DFT results

Q: What does r2SCAN + SOC give for holes in the valence band of monoclinic PbC₁₀N₂H₈Br₂ (space group C2/m, monoclinic)?
A: The absolute Seebeck coefficient S(T = 600 K) at doping level N = 1e+18 cm⁻³ is 738 μV K⁻¹, the absolute Seebeck coefficient S(T = 600 K) at doping level N = 1e+19 cm⁻³ is 540 μV K⁻¹, the absolute Seebeck coefficient S(T = 600 K) at doping level N = 1e+20 cm⁻³ is 341 μV K⁻¹ and the absolute Seebeck coefficient S(T = 600 K) at doping level N = 1e+21 cm⁻³ is 139 μV K⁻¹.

Q: What does r2SCAN + SOC give for electrons in Ca2MgMoO6 (space group P21/c)?
A: The absolute Seebeck coefficient S(T = 600 K) at doping level N = 1e+18 cm⁻³ is -758 μV K⁻¹, the absolute Seebeck coefficient S(T = 600 K) at doping level N = 1e+19 cm⁻³ is -559 μV K⁻¹, the absolute Seebeck coefficient S(T = 600 K) at doping level N = 1e+20 cm⁻³ is -364 μV K⁻¹ and the absolute Seebeck coefficient S(T = 600 K) at doping level N = 1e+21 cm⁻³ is -183 μV K⁻¹.

Task: estimate the HSE06 + SOC result for electron transport in orthorhombic BiBaO₂Cl (space group Cmcm, orthorhombic).
Answer: absolute Seebeck coefficient S(T = 600 K) at doping level N = 1e+18 cm⁻³ -672 μV K⁻¹, absolute Seebeck coefficient S(T = 600 K) at doping level N = 1e+19 cm⁻³ -474 μV K⁻¹, absolute Seebeck coefficient S(T = 600 K) at doping level N = 1e+20 cm⁻³ -278 μV K⁻¹ and absolute Seebeck coefficient S(T = 600 K) at doping level N = 1e+21 cm⁻³ -98 μV K⁻¹

Q: What does r2SCAN + SOC give for holes in the valence band of triclinic AuZnF₅ (space group P1̄, triclinic)?
A: The absolute Seebeck coefficient S(T = 600 K) at doping level N = 1e+18 cm⁻³ is 763 μV K⁻¹, the absolute Seebeck coefficient S(T = 600 K) at doping level N = 1e+19 cm⁻³ is 564 μV K⁻¹, the absolute Seebeck coefficient S(T = 600 K) at doping level N = 1e+20 cm⁻³ is 367 μV K⁻¹ and the absolute Seebeck coefficient S(T = 600 K) at doping level N = 1e+21 cm⁻³ is 175 μV K⁻¹.

Task: estimate the r2SCAN + SOC result for holes in the valence band of orthorhombic MgSrF₄ (space group Cmc2₁, orthorhombic) (remark: The holes are so heavy that they may hop rather than move in bands, which the calculation assumes).
Answer: absolute Seebeck coefficient S(T = 600 K) at doping level N = 1e+18 cm⁻³ 858 μV K⁻¹, absolute Seebeck coefficient S(T = 600 K) at doping level N = 1e+19 cm⁻³ 660 μV K⁻¹, absolute Seebeck coefficient S(T = 600 K) at doping level N = 1e+20 cm⁻³ 462 μV K⁻¹ and absolute Seebeck coefficient S(T = 600 K) at doping level N = 1e+21 cm⁻³ 264 μV K⁻¹

Q: What does HSE06 + SOC give for electrons in CeHf3O8 (space group P-1) (remark: The electrons are so heavy that they may hop rather than move in bands, which the calculation assumes)?
A: The absolute Seebeck coefficient S(T = 600 K) at doping level N = 1e+18 cm⁻³ is -890 μV K⁻¹, the absolute Seebeck coefficient S(T = 600 K) at doping level N = 1e+19 cm⁻³ is -692 μV K⁻¹, the absolute Seebeck coefficient S(T = 600 K) at doping level N = 1e+20 cm⁻³ is -494 μV K⁻¹ and the absolute Seebeck coefficient S(T = 600 K) at doping level N = 1e+21 cm⁻³ is -294 μV K⁻¹.

Q: What does r2SCAN + SOC give for holes in MgCdZn2Te4 (space group I-42m)?
A: The absolute Seebeck coefficient S(T = 600 K) at doping level N = 1e+18 cm⁻³ is 581 μV K⁻¹, the absolute Seebeck coefficient S(T = 600 K) at doping level N = 1e+19 cm⁻³ is 384 μV K⁻¹, the absolute Seebeck coefficient S(T = 600 K) at doping level N = 1e+20 cm⁻³ is 199 μV K⁻¹ and the absolute Seebeck coefficient S(T = 600 K) at doping level N = 1e+21 cm⁻³ is 70 μV K⁻¹.

Task: estimate the HSE06 + SOC result for holes in the valence band of Ruddlesden–Popper Ti₃La₂Li₂O₁₀.
Answer: absolute Seebeck coefficient S(T = 600 K) at doping level N = 1e+18 cm⁻³ 824 μV K⁻¹, absolute Seebeck coefficient S(T = 600 K) at doping level N = 1e+19 cm⁻³ 626 μV K⁻¹, absolute Seebeck coefficient S(T = 600 K) at doping level N = 1e+20 cm⁻³ 428 μV K⁻¹ and absolute Seebeck coefficient S(T = 600 K) at doping level N = 1e+21 cm⁻³ 233 μV K⁻¹

Task: estimate the HSE06 + SOC result for electron transport in tetragonal InZn₂AgS₄ (space group I4̄2m, tetragonal).
Answer: absolute Seebeck coefficient S(T = 600 K) at doping level N = 1e+18 cm⁻³ -372 μV K⁻¹, absolute Seebeck coefficient S(T = 600 K) at doping level N = 1e+19 cm⁻³ -185 μV K⁻¹ and absolute Seebeck coefficient S(T = 600 K) at doping level N = 1e+20 cm⁻³ -59 μV K⁻¹

Task: estimate the r2SCAN + SOC result for holes in Zn2TeSe (space group Cm).
Answer: absolute Seebeck coefficient S(T = 600 K) at doping level N = 1e+18 cm⁻³ 539 μV K⁻¹, absolute Seebeck coefficient S(T = 600 K) at doping level N = 1e+19 cm⁻³ 346 μV K⁻¹, absolute Seebeck coefficient S(T = 600 K) at doping level N = 1e+20 cm⁻³ 182 μV K⁻¹ and absolute Seebeck coefficient S(T = 600 K) at doping level N = 1e+21 cm⁻³ 70 μV K⁻¹